Computed values

We ran PBEsol on orthorhombic Cu₃BiS₂Te₂ [Cmm2] and found that its volume of the unit cell is 354.8 Å³ and its number of atoms in the cell is 16.
When orthorhombic TeO₂ [Fdd2] is calculated with rMS-RPBEl, the volume of the unit cell (24 atoms) is 425.1 Å³ and the volume per atom is 17.71 Å³.
We ran SevenNet-l3i5 (machine-learned potential) on ScGaO3 [R32] and found that its volume of the unit cell (hexagonal axes, Z = 6) is 330.5 Å³.
We ran MACE-MPA-0 (machine-learned potential) on tetragonal MnSn₄Te₅ [I4] and found that its volume of the unit cell is 623.0 Å³ and its number of atoms in the cell is 20.